DFT results

r2SCAN gives the (10-10) facet of Cu2LaSrSi2 (P-3m1) (Cu (out of CuSi) termination above Si (out of CuSi) and SrLa) an outer atoms move out from slab middle (Cu) of -0.30 Å.